Within r2SCAN with independent particles and r2SCANh's gap, where absorption reaches 1 per μm, cubic Mo<sub>4</sub>SiO<sub>8</sub> [F-43m] (gap: own, wavelength: 589, thickness: 500) (remark: by direct transitions alone, 0.30 eV above the indirect gap) is found to have a threshold energy hν for an absorption coefficient of 1 per micron of 2.14 eV. Within r2SCAN with independent particles and HSE06's gap, where absorption reaches 1 per μm, monoclinic Li<sub>6</sub>BP(PO<sub>4</sub>)<sub>2</sub> [Pm] is found to have a threshold energy hν for an absorption coefficient of 1 per micron of 1.58 eV. rhombohedral In<sub>3</sub>GaO<sub>6</sub> [R-3] was studied in r2SCAN+rVV10 with independent particles and HSE06's gap, where absorption reaches 1 per μm (remark: by direct transitions alone, 0.56 eV above the indirect gap), where its threshold energy hν for an absorption coefficient of 1 per micron equals 3.63 eV. monoclinic La<sub>2</sub>Ti<sub>3</sub>O<sub>9</sub> [P2<sub>1</sub>/m] (gap: own, wavelength: 589, thickness: 500) was studied in r2SCAN with independent particles and r2SCANh's gap, where absorption reaches 1 per μm (remark: by direct transitions alone, 0.25 eV above the indirect gap), where its threshold energy hν for an absorption coefficient of 1 per micron equals 3.79 eV. Within r2SCAN with independent particles and HSE06's gap, where absorption reaches 1 per μm, Ba3P2F4 [C222] (gap: HSE06, wavelength: 589, thickness: 500) is found to have a threshold energy hν for an absorption coefficient of 1 per micron of 1.30 eV.